Calculated properties

DFT (r2SCAN) run on (110)-oriented CoSi4Tc surface (I4/mcm, no. 140), without spin polarization finished: work function = 4.9 eV
DFT (r2SCAN) run on antiperovskite Ca3SnO (Pm-3m), Sn 3d core level, reference: white tin, in space group 141 finished: binding energy from the valence band top = 484.34 eV, binding energy shift = -0.56 eV, initial state part of the shift = -1.01 eV, screening part of the shift = 0.45 eV
r²SCAN with spin–orbit coupling run on NOP (Cc, no. 9) finished: valence spin splitting = 0.00 meV, conduction spin splitting = 0.00 meV
DFT (r2SCAN) run on VRhSb (F-43m) finished: volume = 19 Å³ per atom